Computed values

Sr2MgAg4In3 [P-4m2]; DFT (r2SCAN); ε″ (interband, 0.5 eV) 80; ε″ (interband, 0.75 eV) 35; ε″ (interband, 1 eV) 25; ε″ (interband, 1.25 eV) 20; ε″ (interband, 1.5 eV) 21; ε″ (interband, 2 eV) 8.2